DFT results

Crystal & Space group & Theory & Density of states within about 0.4 eV of the Fermi level [states/eV per atom] \\
\hline
CuAgHgSnSe$_{2}$Te$_{2}$ & C2, #5 & SOGGA & 0.168 \\